HSE06+D3 gives BeCu₂SiTe₄ (Pmn2₁) a net magnetic moment μ of 0.0 μB/atom.

HSE06+D3 gives C₁₈H₁₂Br₄ (P1̄) (-1.2% (001) biaxial strain) a theoretical bandgap energy of 2.2 eV.

r2SCAN predicts that BiILa₄O₄ (Cmmm) (temperature: 300) has a maximum directional lattice thermal conductivity at 300 K from the Boltzmann transport equation with r2SCAN of 5.32 W/m·K, a κL (avg., isotopically pure, 300 K, r2SCAN-BTE) of 4.17 W/m·K, a 4ph scattering rate Γ_4ph normalised by the total rate for heat-carrying modes at 300 K (BTE with r2SCAN force constants) of 12.0 %, a Λ50 at 300 K (phonon BTE, r2SCAN) of 20.5 nm, a r2SCAN phonon thermal conductivity in the a direction at 300 K from Boltzmann transport theory of 5.32 W/m·K and a b-axis lattice thermal conductivity at 300 K from the Boltzmann transport equation with r2SCAN of 2.40 W/m·K.

r2SCAN+rVV10 gives K₃SiTe₃ (C2/m) a main component Vzz of the EFG tensor at Si of -2.34 ×10²¹ V/m² and a Si quadrupolar asymmetry parameter ηQ of 0.03.

r2SCAN predicts that the (302) surface of TaO2 (Pbca) (ending in Ta0.25O0.5 (out of TaO2) over Ta0.75O1.5 (out of TaO2) and TaO2) has a specific surface energy of 1.8 J m⁻².

HSE06 gives CRuY₂Zn (P4/mmm) (-1% (100) biaxial strain) a theoretical bandgap energy of 0.0 eV.

r2SCAN predicts that Zr3Co6Ge2 (Im-3m) has a net magnetic moment μ of 0.8 μB/atom.

r2SCAN predicts that CuV₂ (Fmmm) (+1.6% (001) biaxial strain) has a distance from V to its farthest first-shell neighbor of 3.221 Å and an out-of-plane strain ε⊥ for the (001) orientation of -1.562 %.